Crystal  Space group  Case  Functional  Remark  Result
α-AlAsO4  -  calculated at 300 K  r2SCAN  -  lattice thermal conductivity along the a axis 3.3 W/(m·K); b-axis lattice thermal conductivity 3.3 W/(m·K); phonon thermal conductivity parallel to c 7.0 W/(m·K)
hexagonal Ni7B3  P6_3mc  -  r2SCAN  -  plasma energy 3.07 eV; rms electron group velocity at EF 2.56 ×10⁵ m/s; product of resistivity and mean free path 14.3 ×10⁻¹⁶ Ω m²; smallest principal plasma frequency 2.38 eV; highest plasma frequency ωp in any direction 4.12 eV; ρλ along the most favorable axis 8.47 ×10⁻¹⁶ Ω m²
tetragonal MgAu2CoC  P4/mmm  -  HSE06  -  net magnetization 0.37 μ_B/atom
tetragonal Sr3Cu2Sc2O5S2  I4/mmm  -  r²SCAN+rVV10  -  formation energy from the elements -2.70 eV atom⁻¹
trigonal Cs3SrV2F9  P-3m1  -  r²SCAN+U  -  formation energy relative to the convex hull 11 meV/atom; ρ 4.85 g/cm³
CaLaSbTe  R3m  -  r²SCAN+rVV10  -  K/G 1.64; longitudinal wave speed cL 3.98 km/s; vt 2.31 km/s; average sound velocity 2.56 km/s; Debye temperature (ΘD) 236 K; amorphous limit of the lattice thermal conductivity 0.46 W/(m·K)
tetragonal ordered Mg0.25Zn0.75Te  I-42m  -  r²SCAN+rVV10  -  largest phonon frequency in the Brillouin zone 277 1/cm; ωLO,max at Γ 277 1/cm; average phonon frequency 136 1/cm; Debye temperature ΘD based on the mean phonon frequency ⟨ω⟩ 262 K; maximum phonon gap 59 1/cm; E_ZPE 25.4 meV/atom
SrCa2WN4  Pmn21  at 600 K  r2SCAN  -  median heat-carrier MFP 22 nm; median speed of heat-carrying phonons 2.6 km/s; median relaxation time of heat-carrying phonons 8.1 ps
orthorhombic Cs2AgVS4  Fddd  -  HSE06  -  calculated bandgap energy 2.46 eV
CeCoGe3  I4mm  -0.5% uniaxial strain along [100]  PBEsol  -  DOS near EF (about ±0.2 eV) 1.291 states/eV per atom; elastic strain energy 0.239 meV/atom; uniaxial stress (tension positive) -0.811 GPa
trigonal Y6MnSn2S14  P3  -  r2SCAN  -  basal-plane hole effective mass 25 m_e
monoclinic ordered Sc0.125Al0.875N  Cm  point defect Mg(Sc)  DD-RSH-CAM  further charges may be stable  emission linewidth at 300 K for electron capture by the 0 charge state 0.64 eV
rhombohedral YInSSe  R3m  -  SevenNet-0 (machine-learned potential)  -  elastic modulus C44 10.27 GPa; VRH Poisson's ratio 0.316; aggregate compressional wave velocity VP 3.455 km/s; speed of sound (shear waves, polycrystal) 1.792 km/s; elastic Debye temperature θD 197.3 K
orthorhombic Sr2CaWN4  Pmn2_1  -  r2SCAN  -  highest infrared-active longitudinal optical mode frequency 891 1/cm
Sr5Bi3F  I4/mcm  -  r²SCAN+rVV10  -  K/G 1.48; longitudinal wave speed cL 3.31 km/s; vt 1.97 km/s; average sound velocity 2.19 km/s; Debye temperature (ΘD) 201 K; amorphous limit of the lattice thermal conductivity 0.39 W/(m·K)
W(110)/monolayer GeSe  -  -  r²SCAN+rVV10 with HSE06 band edges  the sheet didn't stay whole; this method failed a lab check: a barrier's change between two contacts, against spectra  n-type SBH 0.841 eV; p-type SBH 1.03 eV
AgMnO2  C2/m  at 600 K  r²SCAN+U  -  median group velocity vg of the heat carriers in the most thermally resistive direction 2.0 km/s; median relaxation time of heat-carrying phonons along the lowest-κ direction 3.8 ps
Ba2ScGaO5  Imma  -  r2SCAN  -  bulk modulus K 115 GPa
monoclinic Sr2IrTaO6  C2/m  positive charge carriers (holes)  r²SCAN+SOC  -  Seebeck coefficient (1e+18 cm⁻³ doping, 900 K) 838 uV/K; Seebeck coefficient (1e+19 cm⁻³ doping, 900 K) 641 uV/K; Seebeck coefficient (1e+20 cm⁻³ doping, 900 K) 442 uV/K; Seebeck coefficient (1e+21 cm⁻³ doping, 900 K) 244 uV/K
tetragonal YCo2P2  P4/nmm  -  r2SCAN  -  bulk modulus K 166 GPa
monoclinic Sr2RuSbO6  P2_1/c  -  HSE06  -  magnitude of the largest Ru magnetic moment within atomic spheres 0.65 Bohr magnetons
VF4  Pbam  -  HSE06  -  magnitude of the largest V magnetic moment within atomic spheres 0.76 Bohr magnetons
Ni2Al9  P21/c  -  r2SCAN  -  resistivity × MFP, worst axis 17.3 ×10⁻¹⁶ Ω m²
triclinic C16H8Cl2N6NiO4  P-1  -  r²SCAN+rVV10  -  net magnetization 0.05 μ_B/atom
orthorhombic BaSrMgBi2  Cmc2_1  -  r²SCAN and r²SCAN+rVV10  signs depend on the cell's orientation  r23^ion -1.27 pm/V; r33^ion 1.41 pm/V; r42^ion -0.52 pm/V; r13^ion -1.31 pm/V; r51^ion -0.23 pm/V
weberite-type La3TaO7  -  -  r2SCAN  -  ρ 7.14 g/cm³; ΔE vs. competing phases -52 meV/atom; E_coh 7.25 eV atom⁻¹
SnVTe4  C2/m  -  r²SCAN+rVV10  -  ρ 6.42 g/cm³
tetragonal Mn4CoRu3  P4/mmm  -  r2SCAN  -  ε′(633 nm) 3.6; Im(ε) at 633 nm 25
rhombohedral Ba6Ni5O15(01-12) slab  R32  top layer O, then Ni  r²SCAN+U  -  E − E_VBM of occupied surface states 0.35 eV; surface LUMO depth below the bulk conduction band minimum 0.58 eV; half the trace of the surface stress tensor (tensile positive) -1.5 N/m
monoclinic AgInTe2O8  C2/m  +3% isotropic strain within the (001) plane  HSE06  -  lowest zone-centre optic mode frequency (negative when imaginary) 33.19 1/cm
tetragonal Rh4Cu  I4/m  -  rMS-RPBEl  -  calculated bandgap energy 0.00 eV
triclinic C15H15NO3S  P-1  -  r²SCAN+rVV10  -  effective electron mass at 19° to the a direction 3.0 m_e; electron effective mass along an axis tilted 10 degrees from [1−10] 10 m_e; me* at 6° from the ab-plane normal 33 m_e